DFT results

1. NdMnSbO (P4/nmm): DFT (r2SCAN) Curie Weiss temperature without 4f moments -2260 K